Task: estimate the AM05 result for NiIr2Si2 (P-3m1).
Answer: cell volume (Z = 1) 66.35 Å³